DFT results

La₆NiTe₅ (C2/m); r2SCAN+rVV10; energy of formation -1.56 eV/atom
Rb₂GaPuBr₆ (P2₁/c); r2SCAN+U; energy of formation -1.73 eV/atom